Compound, Space group, System, experiment, Method, Result
Bi4CdSe7, P-3m1, -, -, r2SCAN+rVV10, energy above the hull (EAH) 3 meV atom⁻¹; atomisation energy per atom 3.02 eV per atom; ρ 7.43 g/cm³; formation energy E_f calculated with spin–orbit coupling (SOC) -0.396 eV per atom
TlBS2, R-3m, -, -, DD-RSH-CAM with spin-orbit coupling, theoretical DD-RSH-CAM minimum direct gap minus fundamental gap 0.17 eV
C13H12O5, P21, -, -, r2SCAN+rVV10 shifted to the HSE06 gap, refractive index in the long-wavelength limit 1.71; electronic part of the relative permittivity (εel) 2.93; refractive index at 589 nm 1.75; long-wavelength Δn 0.044; refractive-index anisotropy at 589 nm 0.052; Abbe coefficient 29
Y6TeSe2S3, C2/m, -, -, DFT-r2SCAN, heat of formation -2.06 eV per atom
copper aluminum ditelluride, Pmn21, -, "CuAlTe2 (chalcopyrite, I-42d): Debye temperature 303 K", SevenNet-0 (machine-learned potential), shear modulus (VRH average) 15.61 GPa; E_Hill 42.27 GPa; Voigt-Reuss-Hill Poisson ratio ν_VRH 0.354; longitudinal acoustic velocity (polycrystalline average) 3.676 km/s; polycrystalline transverse sound velocity 1.749 km/s; Debye temperature derived from elastic moduli 192.6 K
Tl3(SeO4)F, P-43m, -, -, DFT-r2SCAN, electric field gradient Vzz at Tl -2.62 ×10²¹ V/m²; Tl quadrupolar asymmetry parameter ηQ 0.00; electric field gradient Vzz at Se 0.00 ×10²¹ V/m²; electric field gradient Vzz at O 16.8 ×10²¹ V/m²; O quadrupolar asymmetry parameter ηQ 0.00; abs(CQ) for O 10.4 MHz
Cs2TlTiCl6, P-1, -, -, r2SCAN+U+rVV10, depth of the other spin channel's band edge below the valence band maximum 1.10 eV; conduction band edge splitting ΔEc between spin channels 0.64 eV
F-43m AlP(110) on R-3m AgInO2(01-12), -, -, -, r2SCAN+rVV10 with HSE06 band edges, Ev(AlP) - Ev(AgInO2) 0.82 eV; Ec(AlP) - Ec(AgInO2) 1.46 eV
MgIn4Sb4S, R3m, -, -, PET-OMat-S (machine-learned potential), bulk modulus B 38 GPa
Hg0.0625Zn0.0625Mg0.875S/Zn0.9375Cd0.0625S0.6875Te0.3125 on GaAs(001), -, -, -, HSE06+SOC, Ec(Zn0.9375Cd0.0625S0.6875Te0.3125) - Ec(Hg0.0625Zn0.0625Mg0.875S) -0.107 eV; Ev(Hg0.0625Zn0.0625Mg0.875S) - Ev(Zn0.9375Cd0.0625S0.6875Te0.3125) -1.643 eV; theoretical energy gap of Hg0.0625Zn0.0625Mg0.875S 3.757 eV; theoretical energy gap of Zn0.9375Cd0.0625S0.6875Te0.3125 2.007 eV
Ca2Pd3Pt, R-3m, -, -, DFT-r2SCAN, average partial charge on calcium by Bader partitioning 1.39 e; average partial charge on palladium by Bader partitioning -0.60 e; average partial charge on platinum by Bader partitioning -0.98 e
Mg3ZnCd, Imm2, at 2 GPa, -, DFT-PBEsol, min. optical phonon freq. at Γ (imag. as negative) 50.80 cm⁻¹
Tl3ZnBr5, I4/mcm, -, -, r2SCAN+rVV10, Zn–Br nearest-neighbor distance 2.40 Å; Tl–Br nearest-neighbor distance 3.25 Å
K4TeSe, P4/mmm, -, -, HISS+SOC, bulk modulus B 16 GPa
TaPd2In, P4/mmm, -, -, vdW-DF-cx, min. optical phonon freq. at Γ (imag. as negative) 86.57 cm⁻¹
CoRh2Al4, P4/mmm, -, -, DFT-r2SCAN, absorptive part of the interband relative permittivity at 3 eV 9.5; absorptive part of the interband relative permittivity at 5 eV 7.0
Ga8SbP7, F-43m, -, -, DFT-r2SCAN, magnetic moment per atom 0.00 μB per atom
YBiSe3, R3m, for T = 600 K, -, r2SCAN+rVV10, median group velocity vg of the heat carriers in the most thermally resistive direction 1.4 km/s; median lifetime of heat-carrying phonons along the direction of lowest thermal conductivity 56 ps
RbGd3F10, P63mc, -, -, DFT-r2SCAN, ΘCW -1.1 K
Rb3NaCe2Se6, C2/m, -, -, r2SCAN+rVV10, hole effective mass along b 2.2 m_0; hole eff. mass (4° from a) 2.2 m_0; hole effective mass at 4° from the normal to the ab plane 11 m_0
Mg8InGa2, P-1, -, -, DFT-r2SCAN, CIELAB lightness 94; a* (CIELAB colour) 0.00; color parameter b* 0.00; chroma C* 1
Mg4In5Sn, P4/mmm, -, -, DFT-r2SCAN, σ_abs/V for a small spherical nanoparticle in water at λ = 400–700 nm 5.1 μm²/μm³; σ_abs/V for a small spherical nanoparticle in water at λ = 700–1350 nm 1.3 μm²/μm³
PbMg3Zn20O24, R3, -, -, DFT-HSE06, heat of formation -1.64 eV per atom
Ca3C3Cl2, Cmcm, -, -, r2SCAN shifted to the HSE06 gap, theoretical blueshift of the absorption onset from the bandgap 0.30 eV; direct-transition absorption coefficient α(589 nm) 0.0050 per μm; η_max of an ideal 0.5 μm thick solar cell (direct transitions only) 14.1 %